First-principles data

[r²SCAN] Sc6SnAs3P2 (C2/m): states at Fermi level with spin-orbit coupling = 0.22 per eV per atom
[r2SCAN+rVV10] BiSb (R3m): states at Fermi level with spin-orbit coupling = 0.03 per eV per atom
[r²SCAN] NbIr3Al2 (P4/mmm): states at Fermi level with spin-orbit coupling = 0.28 per eV per atom, cohesive energy with spin-orbit coupling = 6.37 eV/atom
[r2SCAN+rVV10] FeTaSe3 (P21/m): states at Fermi level with spin-orbit coupling = 0.08 per eV per atom
[r²SCAN] Pt2Cu3Zn6 (P1): states at Fermi level with spin-orbit coupling = 0.25 per eV per atom, cohesive energy with spin-orbit coupling = 3.06 eV/atom
[r²SCAN] PtAg5Zn6 (Immm): states at Fermi level with spin-orbit coupling = 0.25 per eV per atom
[r²SCAN] Sr3Ni2Sn3 (C2/m): states at Fermi level with spin-orbit coupling = 0.56 per eV per atom
[r²SCAN] LaIrGe3 (I4mm): states at Fermi level with spin-orbit coupling = 0.27 per eV per atom
[r2SCAN+rVV10] BaCa3Pt (P-1): states at Fermi level with spin-orbit coupling = 0.71 per eV per atom
[r²SCAN] LiBaHg2F8 (P-1): states at Fermi level with spin-orbit coupling = 0.37 per eV per atom
[r²SCAN] Ta6Fe5Ru (Cmmm): states at Fermi level with spin-orbit coupling = 0.61 per eV per atom, cohesive energy with spin-orbit coupling = 6.31 eV/atom
[r²SCAN] ScHfSn (P4/nmm): states at Fermi level with spin-orbit coupling = 0.51 per eV per atom
[r2SCAN+rVV10] La4Y3ScTe8 (R-3m): states at Fermi level with spin-orbit coupling = 0.62 per eV per atom
[r²SCAN] CeSnOS2 (P4/nmm): states at Fermi level with spin-orbit coupling = 0.87 per eV per atom
[r²SCAN] Cs5Rb2Au5 (C2/m): states at Fermi level with spin-orbit coupling = 0.64 per eV per atom
[r2SCAN+rVV10] SnBi (Imm2): states at Fermi level with spin-orbit coupling = 0.49 per eV per atom